First-principles data

We ran DFT-HSE06 on Mg4Sb2O9 in P-1 and found that its calculated band gap is 4.2 eV.

When MnPtS4 in C2/m is calculated with r²SCAN+rVV10 (remark: doubtful: the gap is so narrow that the bands may be crossed or inverted), the calculated band gap is 0.1 eV.

When LiGaGeO4 in P4122 is calculated with DFT-HSE06, the calculated band gap is 4.8 eV.

When C21H14N2O3 in P21 is calculated with DFT-HSE06, the calculated band gap is 3.6 eV.

We ran DFT-r2SCAN on Ca2CmTaO6 in Pc and found that its calculated band gap is 3.8 eV.

When SrCa2(PO4)2 in R-3m is calculated with DFT-r2SCAN, the calculated band gap is 6.1 eV.

We ran DFT-HSE06 on AgNi2S4 in Fd-3m and found that its calculated band gap is 0.0 eV.

We ran DFT-r2SCAN on Sc3S4 in C2/m and found that its calculated band gap is 0.0 eV.